Calculated properties

r2SCAN run on Cu9 La2 Y1 (R-3m, rhombohedral) finished: average Bader charge of La = 1.11 e, average Bader charge of Y = 1.72 e, average Bader charge of Cu = -0.44 e
r²SCAN+rVV10 run on ordered CsMg0.5Cd0.5Br3 (R-3m, rhombohedral) finished: average Bader charge of Cs = 0.86 e, average Bader charge of Mg = 1.72 e, average Bader charge of Cd = 1.09 e, average Bader charge of Br = -0.76 e
r2SCAN run on FePd2Cu5 (Pbam) finished: average Bader charge of Fe = 0.66 e, average Bader charge of Pd = -0.49 e, average Bader charge of Cu = 0.07 e
r2SCAN run on Gd3GaO6 (Cmc21) finished: average Bader charge of Gd = 2.15 e, average Bader charge of Ga = 1.85 e, average Bader charge of O = -1.38 e
r2SCAN run on Al1 Au1 Pd1 (Cmcm, orthorhombic) finished: average Bader charge of Pd = -0.93 e, average Bader charge of Au = -1.11 e, average Bader charge of Al = 2.04 e
r²SCAN+rVV10 run on Pb1 Sr3 Te4 (Pmmm, orthorhombic) finished: average Bader charge of Sr = 1.48 e, average Bader charge of Pb = 0.82 e, average Bader charge of Te = -1.32 e
r²SCAN+rVV10 run on Ag2 Cl6 Rb1 Y1 (R3, rhombohedral) finished: average Bader charge of Rb = 0.88 e, average Bader charge of Ag = 0.62 e, average Bader charge of Y = 2.18 e, average Bader charge of Cl = -0.72 e
r2SCAN run on Ga6 Ni6 Y1 (Immm, orthorhombic) finished: average Bader charge of Y = 1.66 e, average Bader charge of Ni = -0.38 e, average Bader charge of Ga = 0.10 e